Simulation summary

With r2SCAN, we obtain for TmAuGe [P63mc] a DOS(EF) (with SOC) of 0.10 per eV per atom.
Calculations on Cu2GeS3 [#157] with r2SCAN yield a density ρ of 4.428 g cm⁻³, an average nearest-neighbor distance ⟨dNN⟩ of 2.234 Å, a cell parameter a of 6.455 Å, a c-axis length of 6.150 Å and an avg. NN distance at the S site (4 neighbors) of 2.294 Å. In experiments on Cu2GeS3 (high-temperature, F-43m), the density is 4.45 g/cm³.
Calculations on BaGe2Se4Sr [#10] (in the BaSrSn2Se4 lattice) with PBEsol yield a Debye temperature derived from elastic moduli of 239.1 K.
With r2SCAN, we obtain for the (110) surface of InS [I4/mmm] (ending in InS over InS) an outward displacement of the outermost In atoms relative to the slab centre of -0.17 Å and an outward displacement of the outermost S atoms relative to the slab centre of 0.01 Å.
Calculations on CdO6Ta2 [#12] with r²SCAN+D3(BJ) yield a static k value of 14.
Calculations on RbSi [#142] with r2SCAN yield a ΔE(VB1–VB2) of 0.08 eV.
With r2SCAN, we obtain for Au3NbZn2 [#123] a Fermi-level DOS projected onto Nb 4d orbitals (per eV per Nb atom) of 1.02, a Fermi-level DOS projected onto Au 5d orbitals (per eV per Au atom) of 0.086 and a Fermi-level DOS projected onto Zn 3d orbitals (per eV per Zn atom) of 0.005.
Calculations on MgRu2Y4Zn [#166] with r2SCAN yield a calculated Eg of 0.0 eV.
With r2SCAN, we obtain for Ca3La4O9 [#146] an ordinary refractive index of 1.963 and a refractive index for light polarized along the c axis of 1.938.
Calculations on Ca3O4Zn [#65] with r2SCAN yield a conduction-band density-of-states effective mass of 0.37 m_0, an effective density of states for electrons at T = 300 K of 5.7e+18 cm^-3, an energy of the next conduction band above the lowest one of 1.00 eV, a hole effective mass of 1.8 m_0, a m*_DOS,h of 5.2 m_0 and a valence-band effective DOS at 300 K of 3e+20 cm^-3.
With r2SCAN, we obtain for Al2Ge2Y3 [#71] an elastic tensor component C11 of 178 GPa, an elastic tensor component C12 of 55.6 GPa, an elastic tensor component C13 of 36.1 GPa, an elastic tensor component C22 of 116 GPa, an elastic tensor component C23 of 37.2 GPa and an elastic tensor component C33 of 179 GPa.
With r²SCAN+rVV10, we obtain for amorphous Si68Ca26Mg6 oxide (remark: a learned potential made the glass; this method failed its lab check; its conductivities tend to be low) an AF thermal conductivity at 300 K of 0.863 W/m·K and a coefficient of thermal diffusivity at 300 K of 0.455 mm²/s.
With HSE12s, we obtain for AgGe2Zr [#129] a lowest q = 0 optical phonon frequency ν_opt (minus sign if imaginary) of 76.76 1/cm.
With r²SCAN+rVV10 with HSE06 band edges, we obtain for Nb3Si2(110) (P4/mbm) on top of SrTiO3(110) (Pm-3m) (remark: this method failed a lab check: a barrier's change between two metals on one substrate) a Schottky barrier to the conduction band of 0.09 eV and a Schottky barrier to the valence band of 3.24 eV.
With r2SCAN, we obtain for Hf2MnRu [#123] a Mn NQCC (absolute value) of 1.59 MHz, a highest pure quadrupole resonance frequency of manganese of 0.476 MHz, a zz component of the Ru electric-field-gradient tensor in its principal axis system of 1.14 ×10²¹ V/m², an EFG asymmetry (Ru) of 0.00, a Ru NQCC (absolute value) of 12.6 MHz and a highest pure quadrupole resonance frequency of ruthenium of 3.79 MHz.
With r2SCAN, we obtain for PTiW [#189] an unscreened Drude ħω_p of 2.62 eV, a minimum unscreened plasma energy over polarizations of 2.23 eV, a first (lowest) plasmon energy of 22.43 eV, a solar absorptance αs (opaque) of 44 %, a T_vis of a 10 nm film of 12 % and an energy width ΔE of the hyperbolic window of 0.00 eV.
With HSE06 + spin-orbit coupling, we obtain for holes in YAg(CO3)2 [C2/c] (remark: The holes are so heavy that they may hop rather than move in bands, which the calculation assumes) a (PF/τ)_max (300 K) of 6.5 ×10¹⁰ W/(m K² s), a (PF/τ)_max (600 K) of 5.8 ×10¹⁰ W/(m K² s) and a (PF/τ)_max (900 K) of 4.6 ×10¹⁰ W/(m K² s).
With r2SCAN, we obtain for the PoSc(10-12) surface [#194] a surface energy σ of 0.6 J m⁻².
With HSE06, we obtain for the half-Heusler PdSbY(100) surface (top layer YSb, then Pd, from the bulk band edges) a valence band maximum below the vacuum level of 3.4 eV.
Calculations on orthorhombic GeRh (spin-orbit: if heavy) with r2SCAN yield a logarithmic average phonon frequency ω_log in r2SCAN, including any spin-orbit correction of 11.2 meV, a clean-limit London penetration depth (r2SCAN, with any spin-orbit correction) of 60 nm, a clean-limit coherence length (r2SCAN, with any SOC correction) of 184 nm, a spread of the SC gap Δ(k) over the FS (r2SCAN, incl. any SOC correction) of 69 % and a λ × mean-squared phonon energy from r2SCAN (SOC correction included, if any) of 152 meV².
With HSE06, we obtain for Sc substituting for Sn in L12 Pt3Sn [Pm-3m] (1 in 8) a density of states N(E) averaged over approximately EF ± 0.4 eV of 0.275 states/eV per atom.
With r²SCAN+rVV10, we obtain for ClORb3 [#62] a magnetization M of 0.0 μ_B/atom.
With r²SCAN+rVV10, we obtain for AsBi [#146] (non-spin-polarized) a density ρ of 7.86 g cm⁻³, a cohesive energy per atom of 2.76 eV/atom and a density of states at the Fermi energy of 0.142 per eV per atom.
Calculations on MgGa [Cmcm] with r2SCAN yield a calculated Eg of 0.0 eV.